First-principles data

Ca2Pt3Au4 (No. 69) / DFT-r2SCAN / V_zz at the Ca nucleus 1.02 ×10²¹ V/m² / quadrupole asymmetry parameter for calcium 0.46 / modulus of the calcium nuclear quadrupole coupling e²Qq/h 1.01 MHz / Ca NQR frequency ν_NQR (highest line) 0.212 MHz
Ca2TiNbN4 (P2/m) / DFT-r2SCAN / V_zz at the Ti nucleus 0.70 ×10²¹ V/m² / quadrupole asymmetry parameter for titanium 0.83 / modulus of the titanium nuclear quadrupole coupling e²Qq/h 4.18 MHz / Ti NQR frequency ν_NQR (highest line) 0.830 MHz / V_zz at the Nb nucleus 1.90 ×10²¹ V/m² / quadrupole asymmetry parameter for niobium 0.70
Ca6Au2S (P21/c) / DFT-r2SCAN / V_zz at the S nucleus 1.18 ×10²¹ V/m² / quadrupole asymmetry parameter for sulfur 0.67 / modulus of the sulfur nuclear quadrupole coupling e²Qq/h 1.98 MHz / S NQR frequency ν_NQR (highest line) 1.06 MHz
YAg3Ti4O12 (No. 204) / DFT-r2SCAN / V_zz at the Ag nucleus 3.88 ×10²¹ V/m² / quadrupole asymmetry parameter for silver 0.75 / V_zz at the Y nucleus 0.00 ×10²¹ V/m² / V_zz at the Ti nucleus -2.46 ×10²¹ V/m² / quadrupole asymmetry parameter for titanium 0.00 / modulus of the titanium nuclear quadrupole coupling e²Qq/h 14.7 MHz
Fr2Ni3S4 (No. 69) / r2SCAN+rVV10 / V_zz at the Fr nucleus -12.5 ×10²¹ V/m² / quadrupole asymmetry parameter for francium 0.59 / V_zz at the S nucleus -1.93 ×10²¹ V/m² / quadrupole asymmetry parameter for sulfur 0.19 / modulus of the sulfur nuclear quadrupole coupling e²Qq/h 3.24 MHz / S NQR frequency ν_NQR (highest line) 1.63 MHz
Ti6MnFe (No. 139) / DFT-r2SCAN / V_zz at the Mn nucleus -0.94 ×10²¹ V/m² / quadrupole asymmetry parameter for manganese 0.00 / modulus of the manganese nuclear quadrupole coupling e²Qq/h 7.48 MHz / Mn NQR frequency ν_NQR (highest line) 2.24 MHz / V_zz at the Fe nucleus 0.37 ×10²¹ V/m² / quadrupole asymmetry parameter for iron 0.01
MnFeP2 (No. 26) / DFT-r2SCAN / V_zz at the Mn nucleus 2.30 ×10²¹ V/m² / quadrupole asymmetry parameter for manganese 0.92 / modulus of the manganese nuclear quadrupole coupling e²Qq/h 18.4 MHz / Mn NQR frequency ν_NQR (highest line) 4.93 MHz / V_zz at the Fe nucleus -5.37 ×10²¹ V/m² / quadrupole asymmetry parameter for iron 0.66
Ba2Pt4Ge3Sb (No. 115) / DFT-r2SCAN / V_zz at the Ba nucleus 1.48 ×10²¹ V/m² / quadrupole asymmetry parameter for barium 0.74 / modulus of the barium nuclear quadrupole coupling e²Qq/h 8.43 MHz / Ba NQR frequency ν_NQR (highest line) 4.58 MHz / V_zz at the Sb nucleus -18.3 ×10²¹ V/m² / quadrupole asymmetry parameter for antimony 0.00
MgNi2P (No. 62) / DFT-r2SCAN / V_zz at the Mg nucleus -0.64 ×10²¹ V/m² / quadrupole asymmetry parameter for magnesium 0.99 / modulus of the magnesium nuclear quadrupole coupling e²Qq/h 3.07 MHz / Mg NQR frequency ν_NQR (highest line) 0.812 MHz / V_zz at the Ni nucleus -2.55 ×10²¹ V/m² / quadrupole asymmetry parameter for nickel 0.43
Ag14AuAl (Amm2) / DFT-r2SCAN / V_zz at the Al nucleus 0.19 ×10²¹ V/m² / modulus of the aluminum nuclear quadrupole coupling e²Qq/h 0.664 MHz / Al NQR frequency ν_NQR (highest line) 0.199 MHz
Au2AgIn (No. 119) / DFT-r2SCAN / V_zz at the Ag nucleus 2.35 ×10²¹ V/m² / quadrupole asymmetry parameter for silver 0.00 / V_zz at the In nucleus 1.20 ×10²¹ V/m² / quadrupole asymmetry parameter for indium 0.00 / modulus of the indium nuclear quadrupole coupling e²Qq/h 22.3 MHz / In NQR frequency ν_NQR (highest line) 3.72 MHz
In2Nb3Se4S2 (P-6m2) / r2SCAN+rVV10 / V_zz at the In nucleus 3.73 ×10²¹ V/m² / quadrupole asymmetry parameter for indium 0.00 / modulus of the indium nuclear quadrupole coupling e²Qq/h 69.6 MHz / In NQR frequency ν_NQR (highest line) 11.6 MHz / V_zz at the S nucleus 0.80 ×10²¹ V/m² / quadrupole asymmetry parameter for sulfur 0.00
Tl2CuGeCl5 (No. 36) / r2SCAN+rVV10 / V_zz at the Cu nucleus 11.6 ×10²¹ V/m² / quadrupole asymmetry parameter for copper 0.03 / modulus of the copper nuclear quadrupole coupling e²Qq/h 61.8 MHz / Cu NQR frequency ν_NQR (highest line) 30.9 MHz / V_zz at the Ge nucleus -7.26 ×10²¹ V/m² / quadrupole asymmetry parameter for germanium 0.17
CaLuCuSeS2 (No. 63) / DFT-r2SCAN / V_zz at the Ca nucleus -1.48 ×10²¹ V/m² / quadrupole asymmetry parameter for calcium 0.74 / modulus of the calcium nuclear quadrupole coupling e²Qq/h 1.46 MHz / Ca NQR frequency ν_NQR (highest line) 0.294 MHz / V_zz at the Lu nucleus 8.28 ×10²¹ V/m² / quadrupole asymmetry parameter for lutetium 0.33
ordered Zr0.5Ti0.5Te2 (No. 10) / r2SCAN+rVV10 / V_zz at the Zr nucleus -4.65 ×10²¹ V/m² / quadrupole asymmetry parameter for zirconium 0.03 / modulus of the zirconium nuclear quadrupole coupling e²Qq/h 19.8 MHz / Zr NQR frequency ν_NQR (highest line) 5.93 MHz / V_zz at the Ti nucleus -2.43 ×10²¹ V/m² / quadrupole asymmetry parameter for titanium 0.00
Na2H2P2O6·6H2O (No. 15) / r2SCAN+rVV10 / V_zz at the Na nucleus -0.44 ×10²¹ V/m² / quadrupole asymmetry parameter for sodium 0.86 / modulus of the sodium nuclear quadrupole coupling e²Qq/h 1.10 MHz / Na NQR frequency ν_NQR (highest line) 0.613 MHz / V_zz at the P nucleus 3.78 ×10²¹ V/m² / quadrupole asymmetry parameter for phosphorus 0.15